compound & space group & functional & unit cell volume [Å³] & number of atoms in the cell & volume per atom [Å³] \\
\hline
trigonal W2Re2S3Se5 & P3m1 & optB88-vdW & 239.6 & 12 & 19.97 \\